With r2SCAN, we obtain for B2 YZn a density of 5.65 g/cc, an E_coh of 3.19 eV/atom and an electronic DOS g(EF) of 0.92 per eV per atom.
With r2SCAN+U+rVV10, we obtain for Cl5 Mn4 N1 [#146] a net magnetic moment μ of 0.0 Bohr magnetons per atom.